Formula & Space group & Theory & net μ$_{spin}$ (SOC) [μB per formula unit] \\
\hline
Am3TaO6 & P21/c & r²SCAN & 19.53 \\